| compound | space group | theory | ΔE_N (RPBE) [eV] |
|---|---|---|---|
| intermetallic BaPdZn(10-12) | P63/mmc, #194 | RPBE | 0.65 |